First-principles data

1. Cu₂LiSi (Fm-3m): r²SCAN optical transmission window width above the lowest-energy plasmon 0.00 eV, hyperbolic bandwidth 0.00 eV, chroma C* 45, CIELAB L* 56, a* (CIE 1976 L*a*b*) 40, CIELAB yellow-blue coordinate b* -21
2. KTe2 (I4/mmm): r²SCAN optical transmission window width above the lowest-energy plasmon 0.34 eV, hyperbolic bandwidth 3.89 eV, chroma C* 0.0, CIELAB L* 86, a* (CIE 1976 L*a*b*) 0.00, CIELAB yellow-blue coordinate b* 0.0
3. NOTi₂ (P4/mmm): r²SCAN optical transmission window width above the lowest-energy plasmon 0.00 eV, chroma C* 8, CIELAB L* 94, a* (CIE 1976 L*a*b*) 0.00, CIELAB yellow-blue coordinate b* 8, minimum ħω_p over polarizations 6.24 eV
4. Hf₁₂Li₃MgN₁₆ (Im-3m): r²SCAN optical transmission window width above the lowest-energy plasmon 0.45 eV, hyperbolic bandwidth 0.00 eV, chroma C* 47, CIELAB L* 37, a* (CIE 1976 L*a*b*) 46, CIELAB yellow-blue coordinate b* -12